Simulation summary

NaBaFe4As4 [Cmmm]; r²SCAN; Ba 5p orbital occupancy per atom: 6.0; occupied Ba 5p band centre relative to EF: -14.05 eV; Fe 3d orbital occupancy per atom: 6.6; occupied Fe 3d band centre relative to EF: -3.34 eV; As 4s orbital occupancy per atom: 1.7; occupied As 4s band centre relative to EF: -11.46 eV
Cs2 Np3 Pb1 S8 [R3m, No. 160]; r²SCAN+rVV10; Np 5f orbital occupancy per atom: 3.9; occupied Np 5f band centre relative to the VBM: -0.75 eV; S 3p orbital occupancy per atom: 4.6; occupied S 3p band centre relative to the VBM: -1.95 eV
Y12Co5Te [Immm]; r²SCAN; Y 4d orbital occupancy per atom: 2.1; occupied Y 4d band centre relative to EF: -1.53 eV; Co 3d orbital occupancy per atom: 7.9; occupied Co 3d band centre relative to EF: -1.91 eV; Te 5s orbital occupancy per atom: 1.7; occupied Te 5s band centre relative to EF: -12.55 eV
Ba1 Sb2 [P2_1/m, No. 11]; r²SCAN+rVV10; Ba 5p orbital occupancy per atom: 6.0; occupied Ba 5p band centre relative to EF: -14.06 eV; Sb 5s orbital occupancy per atom: 1.8; occupied Sb 5s band centre relative to EF: -9.40 eV; Sb 5p orbital occupancy per atom: 3.8; occupied Sb 5p band centre relative to EF: -2.72 eV
Ca2 Ge1 Ni4 Sn3 [P-4m2, No. 115]; r²SCAN; Ni 3d orbital occupancy per atom: 9.0; occupied Ni 3d band centre relative to EF: -1.82 eV; Sn 5s orbital occupancy per atom: 1.5; occupied Sn 5s band centre relative to EF: -7.76 eV; Sn 5p orbital occupancy per atom: 3.2; occupied Sn 5p band centre relative to EF: -2.95 eV
Ag1 La2 Rh1 [R3m, No. 160]; r²SCAN; La 5d orbital occupancy per atom: 2.1; occupied La 5d band centre relative to EF: -1.96 eV; La 4f orbital occupancy per atom: 0.2; occupied La 4f band centre relative to EF: -2.10 eV; Rh 4d orbital occupancy per atom: 8.3; occupied Rh 4d band centre relative to EF: -2.60 eV
Nb1 Ru1 Ta3 [C2/m, No. 12]; r²SCAN; Ta 5d orbital occupancy per atom: 3.9; occupied Ta 5d band centre relative to EF: -2.26 eV; Nb 4d orbital occupancy per atom: 4.4; occupied Nb 4d band centre relative to EF: -1.90 eV; Ru 4d orbital occupancy per atom: 7.2; occupied Ru 4d band centre relative to EF: -3.11 eV
C14H14ClNO5 [P21]; r²SCAN+rVV10; N 2p orbital occupancy per atom: 1.9; occupied N 2p band centre relative to the VBM: -8.50 eV; Cl 3p orbital occupancy per atom: 5.1; occupied Cl 3p band centre relative to the VBM: -3.18 eV
TiFeC [P-62m]; r²SCAN; Ti 3d orbital occupancy per atom: 2.9; occupied Ti 3d band centre relative to EF: -3.08 eV; Fe 3d orbital occupancy per atom: 6.8; occupied Fe 3d band centre relative to EF: -2.55 eV; C 2p orbital occupancy per atom: 3.5; occupied C 2p band centre relative to EF: -4.67 eV
Al1 In1 Y4 Zn2 [R-3m, No. 166]; r²SCAN; Y 4d orbital occupancy per atom: 2.3; occupied Y 4d band centre relative to EF: -1.82 eV; Zn 3d orbital occupancy per atom: 9.9; occupied Zn 3d band centre relative to EF: -7.24 eV; In 5s orbital occupancy per atom: 1.2; occupied In 5s band centre relative to EF: -5.86 eV
Eu1 Fe4 P12 [Im-3, No. 204]; r²SCAN; Eu 5d orbital occupancy per atom: 2.2; Eu 4f orbital occupancy per atom: 6.7; occupied Eu 4f band centre relative to EF: -0.79 eV; Fe 3d orbital occupancy per atom: 7.0; occupied Fe 3d band centre relative to EF: -1.62 eV; P 3p orbital occupancy per atom: 3.4
Cr1 Fe3 P4 [Pm, No. 6]; r²SCAN; Cr 3d orbital occupancy per atom: 5.4; occupied Cr 3d band centre relative to EF: -2.69 eV; Fe 3d orbital occupancy per atom: 7.0; occupied Fe 3d band centre relative to EF: -2.64 eV; P 3p orbital occupancy per atom: 3.5; occupied P 3p band centre relative to EF: -5.18 eV
C12H14O2 [P-1, No. 2]; r²SCAN+rVV10; C 2p orbital occupancy per atom: 2.8; occupied C 2p band centre relative to the VBM: -5.00 eV; H 1s orbital occupancy per atom: 0.7; occupied H 1s band centre relative to the VBM: -5.50 eV; O 2p orbital occupancy per atom: 4.5; occupied O 2p band centre relative to the VBM: -3.95 eV
Ir2 Nb2 Sr1 [I4/mmm, No. 139]; r²SCAN; Nb 4d orbital occupancy per atom: 4.3; occupied Nb 4d band centre relative to EF: -2.81 eV; Ir 5d orbital occupancy per atom: 7.9; occupied Ir 5d band centre relative to EF: -3.63 eV
Na1 O6 Ta1 Yb2 [Pmn2_1, No. 31]; r²SCAN; O 2p orbital occupancy per atom: 4.9; occupied O 2p band centre relative to the VBM: -2.45 eV
Ba2 Gd1 Np1 O6 [Fm-3m, No. 225]; r²SCAN+U; Ba 5p orbital occupancy per atom: 5.9; occupied Ba 5p band centre relative to the VBM: -13.06 eV; Gd 5d orbital occupancy per atom: 1.3; occupied Gd 5d band centre relative to the VBM: -3.89 eV; Gd 4f orbital occupancy per atom: 7.1; occupied Gd 4f band centre relative to the VBM: -3.17 eV
B2 Co5 Ge1 Mg2 [P4/mbm, No. 127]; r²SCAN; B 2p orbital occupancy per atom: 2.8; occupied B 2p band centre relative to EF: -4.34 eV
CuAl(SO4)2Cl·14H2O [P-1]; r²SCAN+U+rVV10; Cu 3d orbital occupancy per atom: 9.1; occupied Cu 3d band centre relative to the VBM: -2.74 eV; Al 3p orbital occupancy per atom: 0.7; occupied Al 3p band centre relative to the VBM: -5.32 eV; H 1s orbital occupancy per atom: 0.4; occupied H 1s band centre relative to the VBM: -7.13 eV
Nd7 O4 Se8 V1 [Pbam, No. 55]; r²SCAN; Se 4p orbital occupancy per atom: 4.7; occupied Se 4p band centre relative to the VBM: -2.50 eV
La2PdPt3Sn4 [P-4m2]; r²SCAN; La 5d orbital occupancy per atom: 2.1; occupied La 5d band centre relative to EF: -2.37 eV; La 4f orbital occupancy per atom: 0.2; occupied La 4f band centre relative to EF: -1.84 eV; Pd 4d orbital occupancy per atom: 9.3; occupied Pd 4d band centre relative to EF: -3.18 eV
Ni1 P1 Pt1 [P2_1/m, No. 11]; r²SCAN; Ni 3d orbital occupancy per atom: 8.8; occupied Ni 3d band centre relative to EF: -2.47 eV; Pt 5d orbital occupancy per atom: 8.8; occupied Pt 5d band centre relative to EF: -3.98 eV; P 3p orbital occupancy per atom: 3.6; occupied P 3p band centre relative to EF: -5.85 eV
KSbO3 [R-3]; r²SCAN; K 3p orbital occupancy per atom: 6.0; occupied K 3p band centre relative to the VBM: -10.90 eV; Sb 5s orbital occupancy per atom: 0.7; occupied Sb 5s band centre relative to the VBM: -7.12 eV; Sb 5p orbital occupancy per atom: 1.1; occupied Sb 5p band centre relative to the VBM: -3.63 eV
Rh2CdIn [Fm-3m]; r²SCAN; In 5p orbital occupancy per atom: 2.3; occupied In 5p band centre relative to EF: -3.40 eV
Al4 La1 Ni2 Y1 [Amm2, No. 38]; r²SCAN; Ni 3d orbital occupancy per atom: 8.9; occupied Ni 3d band centre relative to EF: -2.14 eV; Al 3p orbital occupancy per atom: 2.3; occupied Al 3p band centre relative to EF: -2.81 eV